PBEsol + SOC gives hexagonal Zr₃RhIrIn₃ (P6̄) a plasma energy of 3.1 eV, a root mean square Fermi speed of 0.43 ×10⁶ m/s, a coupling weighted logarithmic mean phonon energy of 14 meV, a coupling weighted root mean square phonon energy of 16 meV, a lambda times mean square phonon energy of 77 meV² and a phonon energy below which half of lambda lies of 14 meV. DFT (r2SCAN) gives tetragonal BaPtSi₃ (I4mm) a plasma energy of 4.7 eV, a root mean square Fermi speed of 0.71 ×10⁶ m/s, a states of both spins at Fermi level of 0.33 per eV per atom, an electron phonon coupling lambda of 0.52, a transport electron phonon coupling of 0.51 and a phonon energy below which half of the transport coupling lies of 24 meV. When BaPtSi3 (I4mm) is measured, the electron–phonon coupling constant is 0.5 (BaNiSn3 type, by McMillan's formula, assuming mu* = 0.13). DFT (r2SCAN) predicts that orthorhombic TaMo₃ (Immm) has a plasma energy of 7.2 eV, a root mean square Fermi speed of 0.86 ×10⁶ m/s, a coupling weighted logarithmic mean phonon energy of 22 meV, a coupling weighted root mean square phonon energy of 24 meV, a lambda times mean square phonon energy of 130 meV² and a phonon energy below which half of lambda lies of 24 meV. DFT (r2SCAN) gives BaCuIn2Ge (I4mm) a plasma energy of 4.2 eV, a root mean square Fermi speed of 0.75 ×10⁶ m/s, a coupling weighted logarithmic mean phonon energy of 12 meV, a coupling weighted root mean square phonon energy of 13 meV, a lambda times mean square phonon energy of 61 meV² and a phonon energy below which half of lambda lies of 12 meV. DFT (r2SCAN) predicts that orthorhombic LaRhSi₂ (Cmcm) has a plasma energy of 4.6 eV, a root mean square Fermi speed of 0.59 ×10⁶ m/s, a states of both spins at Fermi level of 0.46 per eV per atom, an electron phonon coupling lambda of 0.70, a transport electron phonon coupling of 0.71 and a phonon energy below which half of the transport coupling lies of 14 meV. DFT (r2SCAN) gives tetragonal Sr₂IrPt₃Al₄ (P4̄m2) a plasma energy of 4.0 eV, a root mean square Fermi speed of 0.54 ×10⁶ m/s, a coupling weighted logarithmic mean phonon energy of 13 meV, a coupling weighted root mean square phonon energy of 20 meV, a lambda times mean square phonon energy of 140 meV² and a phonon energy below which half of lambda lies of 11 meV. DFT (r2SCAN) gives AlB2 (P6/mmm) a plasma energy of 9.2 eV, a root mean square Fermi speed of 1.53 ×10⁶ m/s, a coupling weighted logarithmic mean phonon energy of 47 meV, a coupling weighted root mean square phonon energy of 58 meV, a lambda times mean square phonon energy of 1600 meV² and a phonon energy below which half of lambda lies of 53 meV.